Simulation summary

Experiment gives GaAs0.5P0.5 (alloy, F-43m) a thermal conductivity of 0.14 W/(cm K) (polycrystal, 273 K, Te-, Se- or Si-doped, n = 2-4e18 cm-3).
Q: What does r²SCAN give for CuAu-ordered GaAs0.5P0.5 (No. 115)?
A: The lattice thermal conductivity along a at 300 K by the Boltzmann equation in r2SCAN is 47.47 W/(m K), the lattice thermal conductivity along b at 300 K by the Boltzmann equation in r2SCAN is 47.47 W/(m K), the lattice thermal conductivity along c at 300 K by the Boltzmann equation in r2SCAN is 40.13 W/(m K), the free path beyond which half of the heat is carried at 300 K by the Boltzmann equation in r2SCAN is 409.1 nm, the mean lattice thermal conductivity with one isotope of each element at 300 K by the Boltzmann equation in r2SCAN is 46.21 W/(m K) and the share of the heat-carrying phonons' scattering that is by four-phonon collisions at 300 K by the Boltzmann equation in r2SCAN is 8.0 %.

Q: What does r²SCAN give for Ti4CoNiAs2 (No. 6)?
A: The field gradient Vzz (Co) is -3.29 ×10²¹ V/m², the field gradient's asymmetry (Co) is 0.11, the quadrupole coupling size (Co) is 33.5 MHz, the highest NQR line (Co) is 7.16 MHz, the field gradient Vzz (Ni) is -2.55 ×10²¹ V/m² and the field gradient's asymmetry (Ni) is 0.57.